Crystal  Symmetry  Method  Unit-cell volume [Å³]  Number of formula units Z
monoclinic Y4B  P21/m  r2SCAN meta-GGA  1107  8